Calculated properties

Calculations on Cr1 Cs1 H6 Na2 [Pnnm, No. 58] with r²SCAN yield an energy above hull of 35 meV/atom, a cohesive energy of 2.28 eV/atom and a density of 2.77 g/cm³.
Calculations on Br11 Hg5 Tl1 [C2/m, No. 12] with r2SCAN+rVV10 yield an energy above hull of 7 meV/atom, a cohesive energy of 1.90 eV/atom, a density of 6.56 g/cm³ and a formation energy with spin-orbit coupling of -0.573 eV/atom.
Calculations on Au1 Cu4 Pt3 [I4/mmm, No. 139] with r²SCAN yield a plasma frequency of 5.08 eV, a rms Fermi velocity of 6.08 ×10⁵ m/s, a resistivity times mean free path of 12.9 ×10⁻¹⁶ Ω m², a lowest plasma frequency of 4.72 eV, a highest plasma frequency of 5.25 eV and a resistivity times mean free path along best axis of 11.9 ×10⁻¹⁶ Ω m².
With PBEsol, we obtain for zinc blende SiGe a theoretical smallest direct gap of 1.623 eV.
In the lab, FeTiO3 (ilmenite, R-3) shows an ordered moment of 4 μB (for Fe). With r2SCAN+U, we obtain for ferrous titanate [Cmcm, No. 63] a largest spin moment within a sphere of 3.27 μB.
With r²SCAN, we obtain for I1 Na2 O6 Sc1 [R-3, No. 148] a shear modulus of 69 GPa and a Young's modulus of 177 GPa.
Calculations on La2 O6 U1 [P2_12_12_1, No. 19] with HSE06 yield a theoretical band gap of 4.06 eV.
With r2SCAN+rVV10, we obtain for a cubic LaPd3(110)/tetragonal Ca2ZnN2(001) stack a shortest distance across of 2.11 Å and an interface dipole of 2.80 eV.